DFT results

CuAu2 (C2/m) | r2SCAN meta-GGA | interband ε_2 at 0.5 eV: 48 | interband ε_2 at 0.75 eV: 27 | interband ε_2 at 1 eV: 13 | interband ε_2 at 1.25 eV: 5.3 | interband ε_2 at 1.5 eV: 2.9 | interband ε_2 at 2 eV: 6.5
Cr₂Pd₈Si (Immm, No. 71) | r2SCAN meta-GGA | net magnetic moment μ: 0.00 μB per atom
BaMg4Au2 (P42/mnm) | r2SCAN meta-GGA | PDOS(E_F) of barium 5d orbitals per eV per atom of Ba: 0.95 | PDOS(E_F) of gold 5d orbitals per eV per atom of Au: 0.040
AsBrNiZn (Pmmn, No. 59) | r2SCAN+rVV10 | crystal density: 5.46 g/cm³ | energy above the convex hull of competing phases: 117 meV atom⁻¹ | cohesive energy (E_coh): 3.22 eV/atom | N(E_F): 0.34 per eV per atom